DFT results

LC-ωPBE gives KMg4Sb3 (P4/mmm) a calculated minimum vertical band gap of 5.498 eV.